Calculated properties

HfO2 [Pca21], La on Hf's site by DFT-r2SCAN (remark: the host may rearrange around La_Hf(+1)) → donor level (0/+) above E_v 0.00 eV